DFT results

HSE06 hybrid DFT run on BaMgO2 [#152], V_O^{0}, 36 atoms per supercell, pure elements as reference (remark: doubtful: it includes the strain energy of another functional's geometry) finished: energy of formation = 6.04 eV
r2SCAN meta-GGA run on MgZn2N2 [#164], V_N^{0}, μ_N at the N-rich limit finished: energy of formation = 1.23 eV
DFT (PBEsol) run on Ga5Al3P2As6 [#6], V_Ga^{0} (site 2 of 5), 32 atoms per supercell, pure elements as reference (remark: doubtful) finished: energy of formation = 3.30 eV
HSE06 hybrid DFT run on BaGa2B2O7 [#63], V_O^{0}, μ_O at the O-rich limit finished: energy of formation = 4.43 eV
r²SCAN+rVV10 run on BaYCuNiO5 [#99], O_i^{0}, 36 atoms per supercell, pure elements as reference finished: energy of formation = -0.81 eV
r2SCAN meta-GGA run on Sn2Ge3C [#8], V_Ge^{0} (next to 1 C), 30 atoms per supercell, pure elements as reference finished: energy of formation = 0.60 eV
MACE-MPA-0 (machine-learned potential) run on NiSbAs [#31], Sb_Ni^{0}, 24 atoms per supercell, pure elements as reference finished: energy of formation = 2.22 eV
SCAN+rVV10 run on NbMn8Ru3 [#156], Ru_Mn^{0} (site 2 of 4), 36 atoms per supercell, pure elements as reference (remark: doubtful: it includes the strain energy of another functional's geometry) finished: energy of formation = 0.16 eV